Simulation summary

[hybrid DFT (HSE06)] CsHg [P-1], Al dopant on a Hg site (AlHg) (7-fold site), 1 in 16: ΔE_sub = 1.16 eV
[r²SCAN with hybrid band edges] a-Sn0.6Al0.4O1.8/4H-SiC gate stack (remark: a learned potential made the glass): ΔEv (hole barrier) = 2.519 eV
[DFT (PBEsol)] AuAgBr6 [R-3]: lowest ω_opt(Γ) (< 0 if imaginary) = 26.15 cm^-1
[r²SCAN+SOC] CoAuS2 [P63/mmc], electrons (remark: The undoped crystal's own electrons and holes change the coefficient by 10 μV/K or more up to 10¹⁹ per cm³ at 600 K and up to 10²⁰ at 900 K, and the second set's often at heavier doping and lower temperature too. Those values hang on the gap, and on giving electrons and holes the same relaxation time. r2SCAN usually makes a gap too narrow. HSE06 gives these bands a gap of 1.17 eV): peak relaxation-time-normalized power factor at 300 K = 30 ×10¹⁰ W/(m K² s), peak relaxation-time-normalized power factor at 600 K = 84 ×10¹⁰ W/(m K² s), peak relaxation-time-normalized power factor at 900 K = 120 ×10¹⁰ W/(m K² s)
[DFT (r2SCAN)] NdCu4Ag [F-43m]: modulus of rigidity (G) = 36.3 GPa, Young's modulus of elasticity = 98.3 GPa, Poisson's ratio σ = 0.35, mass density = 9.07 g/cm^3, K = 112 GPa, universal anisotropy = 0.03
[r²SCAN+rVV10] GeAs2Se4 [R-3m], (0001) surface plane, top layer Se, then As, from the bulk band edges: conduction band minimum below the vacuum level = 4.52 eV
[PBE0] In4Al2PBi5 [P3m1] (remark: doubtful): theoretical minimum direct band gap = 0.208 eV
[DFT (r2SCAN)] ordered Pd7In0.5Ga0.5 [P4/mmm]: nearest-neighbour Pd–Ga distance = 2.73 Å, Pd–Pd nearest-neighbor distance = 2.75 Å, nearest-neighbour Pd–In distance = 2.77 Å
[Stillinger-Weber (force field)] CdHg4SeTe4 [P1]: compression modulus = 44 GPa
[hybrid DFT (HSE06)] FrNaHgF6 [P312]: largest unsigned sphere-projected magnetic moment among mercury sites = 0.60 Bohr magnetons, largest unsigned sphere-projected magnetic moment among fluorine sites = 0.24 Bohr magnetons
[hybrid DFT (HSE06)] SrCaMgSbP [Cmc21]: ε_inf = 7.78, real part of the refractive index = 2.79, birefringence δ = 0.071, sub-bandgap reflectance = 0.223, electronic contribution to the polarizability = 23.4 Å³ per formula unit
[DFT (r2SCAN)] Mn(BH4)2 [I41/acd]: in-plane (ab) hole effective mass = 8.0 m_e, effective hole mass along the crystallographic c axis = 6.4 m_e
[r²SCAN+U] BiMg30MnO32 [P4/mmm]: net spin moment = 0.00 Bohr magnetons per atom
[r²SCAN+rVV10] RbAgI2 [Cmcm]: E_f = -0.98 eV/atom
[r²SCAN+rVV10] C9H9FN2O [P-1]: energy separation between the two highest valence bands = 0.08 eV
[DFT (r2SCAN)] Sr2AgO2F [R-3m]: EFG tensor eigenvalue Vzz for Ag = -22.8 ×10²¹ V/m², asymmetry parameter η of the Ag EFG tensor = 0.00, EFG tensor eigenvalue Vzz for Sr = 13.7 ×10²¹ V/m², asymmetry parameter η of the Sr EFG tensor = 0.00, magnitude of the Sr quadrupole coupling constant = 101 MHz, highest-frequency Sr NQR line = 16.8 MHz
[r²SCAN+rVV10] Rb3Sc2Cl9 [R-3c]: K/μ = 2.37, vl = 3.29 km/s, shear wave velocity = 1.71 km/s, mean acoustic wave velocity = 1.92 km/s, Debye temp. = 189 K, glass limit of κ_lat = 0.41 W m-1 K-1
[DFT (PBEsol)] Cu2ZnZrSe3Te [Cm]: electron effective mass = 0.82 m_e
[r²SCAN shifted to the HSE06 gap] LaPaN2Te [I4mm]: theoretical energy difference ΔE (absorption onset minus band gap) = 0.07 eV, energy at which direct absorption first reaches 10 per micrometre = 2.43 eV, α_direct at λ = 589 nm = 1.0 per μm, η_max of an ideal 0.5 μm thick solar cell (direct transitions only) = 19.8 %
[hybrid DFT (HSE06)] TlCoGaO4 [Imma]: theoretical Eg^dir = 1.38 eV, theoretical Eg (with SOC) = 1.38 eV
[DFT (r2SCAN)] La2Ir [Cmc21]: theoretical Eg (with SOC) = 0.00 eV
[r²SCAN+rVV10] TaRu(101)/ZnSnSb2(110) junction (remark: this method failed a lab check: work of separation): W_sep = 2.26 J/m²
[r²SCAN+rVV10] Cs2(N3)Cl [P4/mbm], (112) surface plane: surface ionization potential = 4.59 eV
[DFT (r2SCAN)] Ti6CuSe2 [P-62m]: nearest-neighbour Ti–Cu distance = 2.44 Å, nearest-neighbour Ti–Se distance = 2.62 Å
[hybrid DFT (HSE06)] Gd2ZnFeO6 [R-3]: largest unsigned sphere-projected magnetic moment among gadolinium sites = 6.88 Bohr magnetons, largest unsigned sphere-projected magnetic moment among iron sites = 3.62 Bohr magnetons
[hybrid DFT (HSE06)] PbSi3 [P-6m2]: lowest ω_opt(Γ) (< 0 if imaginary) = 36.26 cm^-1
[r²SCAN+rVV10] BaSrZnS3 [Pnma]: EFG tensor eigenvalue Vzz for Ba = -7.81 ×10²¹ V/m², asymmetry parameter η of the Ba EFG tensor = 0.90, magnitude of the Ba quadrupole coupling constant = 44.5 MHz, highest-frequency Ba NQR line = 25.1 MHz, EFG tensor eigenvalue Vzz for Sr = -2.22 ×10²¹ V/m², asymmetry parameter η of the Sr EFG tensor = 0.64
[DFT (r2SCAN)] Ca3SnF2 [Cmcm], +1.6% biaxial strain in the (001) plane: lowest ω_opt(Γ) (< 0 if imaginary) = 56.52 cm^-1, relative permittivity εr (electronic contribution, averaged over directions) = 9.142, zero-frequency electronic refractive index (directional average) = 3.023
[DFT (LDA)] Co5NiGe4 [Pm]: density of electronic states g(E) within roughly 0.2 eV on either side of the Fermi level = 0.973 states/eV per atom, near-EF spin polarization = -19.08 %, max. atomic spin moment ms = 0.628 Bohr magnetons
[hybrid DFT (HSE06)] MnOs2F12 [P-1]: theoretical Eg^dir = 3.37 eV
[r²SCAN+rVV10] Tl2Sn3Se6 [C2/m]: theoretical bandgap energy = 0.00 eV
[DFT (r2SCAN)] Ag5Al3 [P-1]: partial DOS of Ag 4d states at EF per eV and Ag atom = 0.045, partial DOS of Al 3p states at EF per eV and Al atom = 0.33